First-principles data

[r²SCAN] Sc4GeN3 in P63/mmc: V/N = 13.3 Å³ per atom
[r²SCAN] alpha-barium fluorozirconate: Pugh's ratio B/G = 2.93, longitudinal sound velocity = 3.92 km s⁻¹, vt = 1.90 km s⁻¹, average sound speed v_avg = 2.13 km s⁻¹, characteristic Debye temperature Θ = 262 K, κL,min = 0.73 W m⁻¹ K⁻¹